{"compound": "Cd₅Au₃", "space_group": "I4/mcm, No. 140", "method": "DFT-r2SCAN", "maximum ρλ over the transport axes [×10⁻¹⁶ Ω m²]": 23.9}
{"compound": "Y3RuGa", "space_group": "Fmmm", "method": "DFT-r2SCAN", "maximum ρλ over the transport axes [×10⁻¹⁶ Ω m²]": 26.6}